Computed values

compound, symmetry, method, remark, result
TaF3Br, #12, SevenNet-0+D3(BJ) (machine-learned potential), doubtful: it relaxed to a cell whose proportions differ from the given one's by over 8%, cell volume V (20 atoms) 403.2 Å³
ordered Cd0.8Hg0.2S0.4Te0.2Se0.4, #8, r²SCAN, -, conventional cell volume 574.8 Å³; number of atoms in the cell 20; volume per atom 28.74 Å³
zinc-blende Si0.5Ge0.5, -, GGA-PBE, -, unit-cell volume (8 atoms) 175.4 Å³
SrCuSb2, #129, r²SCAN, -, conventional cell volume (8 atoms) 211.4 Å³